Simulation summary

Task: estimate the r2SCAN+rVV10 shifted to the HSE06 gap result for Ca₂Cl₅Cs₃I₂ (I4/mmm).
Answer: direct absorption onset at α = 1 μm⁻¹ 5.75 eV, theoretical absorption onset energy minus bandgap 0.14 eV, direct absorption onset at α = 10 μm⁻¹ 6.12 eV, direct absorption coefficient at 589 nm 0.00 per μm and theoretical maximum power conversion efficiency of a 0.5 μm thick solar cell from direct absorption 0.0 %

Task: estimate the r2SCAN result for CuGa₅Sc (P4/mmm).
Answer: bare intraband plasma frequency ħω_p 6.33 eV, smallest eigenvalue of the unscreened plasma frequency tensor 5.37 eV, energy of the lowest plasmon mode 14.48 eV, Q_LSP (−ε′/ε″) at 633 nm 0.26, solar absorptance at zero transmittance 30 % and luminous transmittance T_lum for a 10 nm thin film 13 %

Q: What does HSE06 give for Ni3O4 (Cmmm)?
A: The volume is 9.9 Å³/atom.

Task: estimate the RPBE result for a (110)-oriented L21 Co₂GeZn surface.
Answer: RPBE E_ads(H₂S, molecular) -0.27 eV